Calculated properties

When monoclinic ordered Hf0.5Ti0.5I3 (#12) is calculated with r2SCAN+U+rVV10, the conduction-band density-of-states effective mass is 3.1 m0, the 300 K effective density of conduction-band states NC is 1.4e+20 per cm³, the energy of the next same-spin conduction band above the lowest conduction band is 0.28 eV, the effective mass of a hole (m*h) is 8.7 m0, the hole density-of-states effective mass is 5.5 m0 and the effective density of states in the valence band at 300 K is 3.3e+20 per cm³.